Computed values

Ge2TeI2 (#166) (carriers: both) was studied in HSE06 with spin-orbit coupling where it matters, averaged at 300 K, where its direction-averaged hole mass from HSE06 equals 0.49 mₑ.

Within HSE06 with spin-orbit coupling where it matters, averaged at 300 K, over all directions, beryllium polonide (#216) is found to have a direction-averaged hole mass from HSE06 of 0.27 mₑ.